Calculated properties

| formula | symmetry | functional | remark | result |
|---|---|---|---|---|
| Li8PbO6 | R-3 | GGA-PBE | - | cell volume V (hexagonal axes, Z = 3) 428.9 Å³ |
| CsAuHgS2 | Cmme | MACE-MPA-0 (machine-learned potential) | - | conventional cell volume 641.5 Å³; number of formula units Z 4 |
| W3Al | Immm | GGA-PBE | - | volume of the conventional unit cell 126.5 Å³; number of atoms in the cell 8; volume per atom 15.81 Å³ |
| LaNi4Ga6 | P-6m2 | r²SCAN | - | cell volume V 165.0 Å³; number of atoms in the cell 11; volume per atom 15.00 Å³ |
| Sr2GaSnAs | P2_1/m | r²SCAN+rVV10 | - | unit-cell volume 311.6 Å³; number of atoms in the cell 10 |
| MgHg2Zn3S6 | P3m1 | GGA-PBEsol | - | cell volume (Z = 1) 260.4 Å³ |
| In3Ga2AlP6 | Pm | r²SCAN | - | unit-cell volume (Z = 1) 274.4 Å³ |
| Pd2Ni5IrSi8 | Cm | MACE-MPA-0 (machine-learned potential) | - | unit-cell volume (Z = 2) 419.6 Å³ |
| Sc3Al2BN6 | P3m1 | r²SCAN | - | cell volume V (12 atoms) 141.4 Å³ |
| ScHfZn6 | Amm2 | r²SCAN | - | unit cell volume (Z = 2) 254.4 Å³ |
| cubic perovskite BaVO3 | - | GGA-PBEsol | doubtful | unit cell volume (Z = 1) 60.02 Å³ |
| SbCl3 | Pnma | r²SCAN+rVV10 | - | cell volume (Z = 4) 451.7 Å³ |